First-principles data

1. FeCrTeO₆(211) surface [P4₂nm]: r²SCAN+U (remark: may be polar) surface energy per unit area 1.39 J/m2